{"compound": "TiRb2Cs2O4", "space_group": "#2", "method": "r²SCAN", "total magnetic moment [μB per formula unit]": 0.00}
{"compound": "UTl2RbTe4", "space_group": "#10", "method": "r²SCAN+rVV10", "total magnetic moment [μB/formula unit]": 0.00}